DFT results

According to r2SCAN meta-GGA, Fe2ThSiC (No. 63) (element: Fe) has a range of ⁵⁷Fe Mössbauer isomer shifts across sites of 0.00 mm/s and a ⁵⁷Fe quadrupole splitting of 0.34 mm/s.